DFT results

[r2SCAN+rVV10] rhombohedral K2Sn2O3: density = 4.16 g/cm³, decomposition energy (negative if stable) = 8 meV per atom, cohesive energy = 4.10 eV per atom; vs experiment: density = 3.98 g/cm³ (rhombohedral)
[PET-OMAD-S (machine-learned potential)] B2 AuLu: isotropic aggregate V_P = 3.125 km s⁻¹, transverse sound velocity v_t of the polycrystalline aggregate = 1.536 km s⁻¹, Debye temperature Θ_D from the average sound velocity = 185.5 K
[r²SCAN] La6RuPt (space group P21/m, monoclinic): transport spin polarisation P_t (negative for minority spin) = 9 %, minimum plasma energy ħω_p over all directions = 1.79 eV, largest principal plasma frequency = 1.96 eV, resistivity–MFP product = 31.4 10⁻¹⁶ Ω m², resistivity times electron mean free path along the axis where the product is smallest = 29.1 10⁻¹⁶ Ω m², (ρλ)_max (worst axis) = 34.3 10⁻¹⁶ Ω m²
[r²SCAN] BaSrFe4O8 (space group P-31m, trigonal): largest site-resolved magnetic moment = 3.47 μB, saturation magnetization = 0.00 T, energy advantage of parallel spin alignment over the best alternative arrangement = -460 meV per magnetic atom
[r²SCAN] VRu3 (space group P63/mmc): largest site-resolved magnetic moment = 0.52 μB, saturation magnetization = 0.07 T, absolute DOS spin polarization at E_F = 12 %, energy advantage of parallel spin alignment over the best alternative arrangement = 8 meV per magnetic atom
[r²SCAN] NaPdAg (space group Imma, orthorhombic): ΔE_f = -0.2 eV per atom
[r2SCAN+rVV10, from the Fermi surface] Ca3PbN (space group Pnma, orthorhombic): direction-averaged plasma frequency = 3.03 eV
[r2SCAN+rVV10] Tl3BS3 (space group P21/m, monoclinic): m_h* along the heaviest direction = 2.59 m₀, splitting between the top two valence bands at the VBM = 0.67 eV, minimum energy separation to the next conduction band for states near the CBM = 0.36 eV, smallest energy separation to the next band among states near the valence band maximum = 0.43 eV, limited electron density-of-states effective mass = 0.63 m₀